Computed values

With TM, we obtain for Li3CeBi2 (C2/m) (remark: another spin order may be lower) a net magnetic moment of 1.00 μB per formula unit.

With r2SCAN, we obtain for Ta4PbAs3 (Pmm2) a net magnetic moment of 0.00 μB per formula unit.

With BEEF-vdW, we obtain for CoTi2O4 (Fd-3m) (remark: doubtful; another spin order may be lower) a net magnetic moment of 1.07 μB per formula unit.

With HSE06+D3, we obtain for Hg3(BF4)2F4 (R-3) a net magnetic moment of 0.00 μB per formula unit.

Calculations on GdCoGeSi2 (Cmmm) with PBE+U (remark: another spin order may be lower) yield a net magnetic moment of 7.20 μB per formula unit.

With r2SCAN, we obtain for TiSnO4 (P2/c) a net magnetic moment of 0.00 μB per formula unit.

With LDA, we obtain for Fe2Co3PdNi2 (Cmmm) (remark: another spin order may be lower) a net magnetic moment of 11.42 μB per formula unit.

Calculations on 3R-copper indium oxide with r2SCAN yield a net magnetic moment of 0.00 μB per formula unit.

With BEEF-vdW, we obtain for TiMnTe4 (P-3m1) a net magnetic moment of 2.98 μB per formula unit.

With PBE, we obtain for CrB2 (chromium diboride) (R-3m) a net magnetic moment of 0.00 μB per formula unit.

With r2SCAN, we obtain for RuZn3 (P63/mmc) a net magnetic moment of 0.00 μB per formula unit.

With r2SCANh, we obtain for NbCr11Si24 (F222) a net magnetic moment of 1.00 μB per formula unit.

With PBE+D3, we obtain for Mo2S3 (P21/m) a net magnetic moment of 0.00 μB per formula unit.

Calculations on Fe7Al27N34 (C222) with r2SCAN yield a net magnetic moment of 0.00 μB per formula unit.

Calculations on NiV2S4 (C2/m) with r2SCAN yield a net magnetic moment of 2.00 μB per formula unit.

With r2SCAN0, we obtain for Sr2AlTaO6 (strontium aluminum tantalate) (P4/mmm) a net magnetic moment of 0.00 μB per formula unit.

Calculations on NiC4N3 (Fmmm) with r2SCAN+rVV10 yield a net magnetic moment of 0.00 μB per formula unit.

With AM05, we obtain for Pt7Ni (Fm-3m) (remark: doubtful; other calculations of this phase find no net moment) a net magnetic moment of 1.85 μB per formula unit.

Calculations on Ti3VNi2 (Pmma) with r2SCAN yield a net magnetic moment of 0.00 μB per formula unit.

With r2SCAN, we obtain for CuNi3O4 (I4/mmm) a net magnetic moment of 0.00 μB per formula unit.

Calculations on InSb2Se3 (P-3m1) with r2SCAN+rVV10 yield a net magnetic moment of 0.00 μB per formula unit.

With PBEsol, we obtain for Ni31Ge6Si6 (P321) a net magnetic moment of 0.00 μB per formula unit.

Calculations on VNi3P3 (Pbam) with r2SCAN+rVV10 yield a net magnetic moment of 0.00 μB per formula unit.

With rVV10, we obtain for Fe4IrPdGe2 (P-4m2) (remark: another spin order may be lower) a net magnetic moment of 9.10 μB per formula unit.